First-principles data

We ran r2SCAN on zincblende boron phosphide and found that its shear elastic modulus is 174 GPa and its E-modulus is 388 GPa. Measurements on it find a shear modulus of 136 GPa and a Young's modulus of 324 GPa.

We ran phonons alone in r²SCAN, at 300 K on La2Cu4Zn5 [#69] and found that its conduction-electron mean free path at room temperature calculated with r2SCAN plus any correction for spin-orbit interaction is 5.5 nm and its r2SCAN electron-phonon resistivity at room temperature, SOC-corrected where applicable is 32.30 uOhm cm.

When Cu2MgSiS2Te2 [#42] is calculated with PBEsol, the polycrystalline transverse sound velocity is 2.248 km/s and the Debye temperature from elastic constants is 267.0 K.

When LiIr [#187] is calculated with r2SCAN, the density of states at the Fermi energy is 0.54 per eV per atom.

We ran r²SCAN+rVV10 on ordered CdSnAs1.5P0.5 [#5] and found that its shear elastic modulus is 27 GPa and its E-modulus is 70 GPa.

When a randomly substituted solid solution of In0.123Sc0.877N [#225] is calculated with r2SCAN, the mixing energy per atom (ΔE_mix) is 15.6 meV atom⁻¹, the regular-solution interaction parameter is 0.289 eV per shared site, the volumetric mass density is 4.86 g/cm³ and the relative excess volume V^E/V_Vegard is 0.1 %.

We ran r²SCAN+rVV10 on Ba3As [#12] and found that its volume per atom is 54.9 Å3/atom.

When Ba3U2NpO9 [#12] is calculated with r²SCAN+U, the electron band mass is 33.00 mₑ.